First-principles data

| compound | symmetry | functional | extinction coefficient κ of the film at a wavelength of 248 nm | refractive index n of the film at 248 nm |
|---|---|---|---|---|
| inverse spinel NFO | Imma | r²SCAN+U with the gap of HSE06, with independent particles | 1.29 | 2.44 |